Crystal & Space group & Functional & Result \\
\hline
RuFe3Y2 & P63/mmc & r²SCAN & magnetisation 0.78 T; spin polarisation at Fermi level -42 % \\
ReZnSr2O6 & I4/m & r²SCAN & magnetisation 0.094 T; spin polarisation at Fermi level 100 % \\
Pu3MnRb4S8 & R-3m & r2SCAN+rVV10 & magnetisation 0.24 T; spin polarisation at Fermi level 100 % \\
Ni12FeSb3 & P4/mmm & r²SCAN & magnetisation 0.36 T; spin polarisation at Fermi level -15 % \\
Pa3N4Se & P4/mmm & r²SCAN & magnetisation 0.089 T; spin polarisation at Fermi level 100 % \\
AuSc4C2S & P-6m2 & r²SCAN & magnetisation 0.051 T; spin polarisation at Fermi level 38 % \\
Pt13Co3 & Amm2 & r²SCAN & magnetisation 0.57 T; spin polarisation at Fermi level -35 % \\
BaLa2Ag & P4mm & r²SCAN & magnetisation 0.099 T; spin polarisation at Fermi level 7 % \\
PuCl5F & Imm2 & r2SCAN+rVV10 & magnetisation 0.20 T; spin polarisation at Fermi level 95 % \\
Cu(H2PO2)2 & P21/c & r2SCAN+rVV10 & magnetisation 0.10 T \\
Ga3Ni12Hf & P4/mmm & r²SCAN & magnetisation 0.17 T; spin polarisation at Fermi level -69 % \\
La2CaO2 & I4/mmm & r2SCAN+rVV10 & magnetisation 0.089 T; spin polarisation at Fermi level -1 % \\
Gd2Ca3Sb3O14 & C2/m & r²SCAN & magnetisation 0.52 T; spin polarisation at Fermi level 98 % \\
C18H14MnN8O4 & P-1 & r2SCAN+rVV10 & magnetisation 0.11 T \\
Ni15FeSb4 & P4/mmm & r²SCAN & magnetisation 0.30 T; spin polarisation at Fermi level -7 % \\
Sr3Ca5Mn8O23 & Pm & r2SCAN+U & magnetisation 0.36 T; spin polarisation at Fermi level 56 % \\
KZnO2Cl3 & P21/c & r2SCAN+rVV10 & magnetisation 0.13 T \\
NpTlK2Cl6 & P21/c & r2SCAN+rVV10 & magnetisation 0.15 T \\
GaAgSc3 & Cmcm & r²SCAN & magnetisation 0.17 T; spin polarisation at Fermi level 38 % \\
CuNi9Ge2 & P4/mmm & r²SCAN & magnetisation 0.27 T; spin polarisation at Fermi level -66 % \\
Cu2BaRbF8 & I-4 & r²SCAN & magnetisation 0.064 T; spin polarisation at Fermi level 100 % \\
UAg2CeO2Te2 & P4mm & r²SCAN & magnetisation 0.27 T \\
CeSF & P4/nmm & r²SCAN & magnetisation 0.21 T \\
La7GdO12 & I212121 & r²SCAN & magnetisation 0.23 T \\